r2SCAN run on Cu3GaO6 (space group Cmmm) finished: density = 6.06 g/cm³, cohesive energy = 4.05 eV/atom
r2SCAN run on SiO2 (space group P6322) finished: density = 2.12 g/cm³ [measured: SiO2 (amorphous, fused quartz): density 2200 kg/m³, or 2.2 g/cm³ (298 K)]
r2SCAN run on ScSn (space group Cmcm) finished: density = 5.72 g/cm³, energy above competing phases = 35 meV/atom, cohesive energy = 4.30 eV/atom, states at Fermi level = 0.57 per eV per atom
r2SCAN run on Cu3Se2 (space group R32) finished: density = 6.888 g/cm³, mean distance to the nearest neighbour = 2.458 Å, lattice constant a = 6.262 Å, lattice constant c = 7.425 Å, mean distance from the Cu site to its 8 nearest neighbours = 2.571 Å [measured: Cu3Se2 (umangite, P-421m): density 6.604 g/cm³ (X-ray density)]
r2SCAN run on CaHfO3 (space group R-3) finished: density = 6.56 g/cm³, energy above competing phases = 31 meV/atom, cohesive energy = 7.02 eV/atom
r2SCAN run on Ti5Cr (space group P4/mmm) finished: density = 4.978 g/cm³, mean distance to the nearest neighbour = 2.720 Å, lattice constant a = 3.037 Å, lattice constant c = 10.54 Å, mean distance from the Ti site to its first shell of neighbours = 2.955 Å
r2SCAN run on glassy Fe–Co–Nb (53 at.% Fe, 36 at.% Co and 11 at.% Nb) (remark: a learned potential made the glass; some cells are partly ordered) finished: density = 8.23 g/cm³
r2SCAN run on Y3RuO7 (space group Amm2) finished: density = 5.68 g/cm³, energy above competing phases = -6 meV/atom, cohesive energy = 6.55 eV/atom
r2SCAN run on La3BiO6 (space group R-3) finished: density = 6.61 g/cm³, cohesive energy = 6.17 eV/atom
r²SCAN+rVV10 run on Ba2AuAs (space group R-3m) finished: density = 6.15 g/cm³, energy above competing phases = 95 meV/atom, cohesive energy = 3.89 eV/atom
r2SCAN run on PNO (space group P32) finished: density = 3.036 g/cm³, mean distance to the nearest neighbour = 1.563 Å, lattice constant a = 4.705 Å, lattice constant c = 5.219 Å, shortest distance from P to another atom = 1.555 Å
r2SCAN run on Co4Al5Si (space group C2/m) finished: density = 5.09 g/cm³, energy above competing phases = 99 meV/atom, cohesive energy = 4.54 eV/atom, states at Fermi level = 0.54 per eV per atom
r2SCAN run on AgCu2AsTe4 (space group I-42m) finished: density = 6.08 g/cm³, energy above competing phases = 16 meV/atom, cohesive energy = 2.88 eV/atom, states at Fermi level = 0.16 per eV per atom
r2SCAN run on Be3P2 (space group P42/nmc) finished: density = 2.24 g/cm³, cohesive energy = 3.96 eV/atom [measured: Be3P2 (α, Ia-3): density 2.25 g/cm³]
r2SCAN run on Ta4Co8Ga3Al (space group P4/mmm) finished: density = 11.49 g/cm³, energy above competing phases = 0 meV/atom, cohesive energy = 5.51 eV/atom, states at Fermi level = 0.19 per eV per atom
r2SCAN run on Ti4MoC5 (space group P63/mmc) finished: density = 5.71 g/cm³, energy above competing phases = 0 meV/atom, cohesive energy = 7.09 eV/atom, states at Fermi level = 0.09 per eV per atom
r2SCAN run on L12 TaCo3 finished: density = 12.54 g/cm³, states at Fermi level = 0.67 per eV per atom [measured: density 12.25 g/cm³ (α, Cu3Au type, X-ray density, metastable phase, X-ray diffraction)]
r2SCAN run on HfTi2TaN4 (space group Cmcm) finished: density = 10.22 g/cm³, energy above competing phases = 93 meV/atom, cohesive energy = 7.05 eV/atom, states at Fermi level = 0.38 per eV per atom
r²SCAN+rVV10 run on zinc indium tin oxide glass (Zn0.75In0.17Sn0.08O1.165) (remark: a learned potential made the glass) finished: density = 5.99 g/cm³
r2SCAN run on TaAlGe (space group I4mm) finished: density = 9.613 g/cm³, mean distance to the nearest neighbour = 2.749 Å, lattice constant a = 3.310 Å, lattice constant c = 8.847 Å, mean distance from the Ta site to its 14 nearest neighbours = 2.950 Å
r2SCAN run on YB2C2 (space group P4/mbm) finished: density = 4.38 g/cm³, energy above competing phases = -48 meV/atom, cohesive energy = 6.88 eV/atom, states at Fermi level = 0.18 per eV per atom
r2SCAN run on DyNbO4 (space group C2/c) finished: density = 7.21 g/cm³, energy above competing phases = -118 meV/atom
r2SCAN run on CaH2 (space group P42/mnm) finished: density = 1.482 g/cm³, mean distance to the nearest neighbour = 2.241 Å, lattice constant a = 5.081 Å, lattice constant c = 3.654 Å, mean distance from the Ca site to its 6 nearest neighbours = 2.262 Å [measured: CaH2 (orthorhombic, Pnma): density 1.9 g/cm³ (calculated from unit cell)]
r²SCAN+rVV10 run on AlZrSrOx glass (Al:Zr:Sr = 51:28:21) (remark: a learned potential made the glass) finished: density = 4.077 g/cm³, Young's modulus = 106.787 GPa, mean coordination of the cations = 5.379, mean bond length = 2.106 Å, formation energy = -3.370 eV/atom
r²SCAN+rVV10 run on NdFeTe3 (space group P-1) finished: density = 6.97 g/cm³, energy above competing phases = 58 meV/atom, states at Fermi level = 0.27 per eV per atom
r2SCAN run on Ba5Bi4 (space group Cmce) finished: density = 6.458 g/cm³, mean distance to the nearest neighbour = 3.456 Å, lattice constant a = 18.18 Å, lattice constant b = 9.260 Å, lattice constant c = 9.305 Å, mean distance from the Bi site to its first shell of neighbours = 3.521 Å
r2SCAN run on Y3Sc2Mg3 (space group Immm) finished: density = 3.29 g/cm³
r2SCAN run on In2SSe2 (space group Immm) finished: density = 5.559 g/cm³, mean distance to the nearest neighbour = 2.677 Å, lattice constant a = 3.816 Å, lattice constant b = 5.652 Å, lattice constant c = 11.62 Å, mean distance from the In site to its 6 nearest neighbours = 2.730 Å
a learned potential run on Ge–Se glass (34 at.% Ge and 66 at.% Se) finished: density = 3.974 g/cm³, number density = 31.156 atoms/nm³, mean coordination = 2.688
r²SCAN+D3(BJ) run on MgVPO2F8 (space group Cm) finished: density = 2.786 g/cm³, mean distance to the nearest neighbour = 1.675 Å, lattice constant b = 6.136 Å, β of the conventional cell = 118.7 °, mean distance from the P site to its first shell of neighbours = 1.444 Å
r²SCAN+rVV10 run on LaBaHfOx glass (La:Ba:Hf = 90:5:5) (remark: a learned potential made the glass) finished: density = 6.186 g/cm³, Young's modulus = 70.885 GPa, mean coordination of the cations = 6.104, mean bond length = 2.437 Å, formation energy = -3.615 eV/atom
r2SCAN run on La3RhAu (space group Cmcm) (remark: elastically unstable) finished: density = 7.91 g/cm³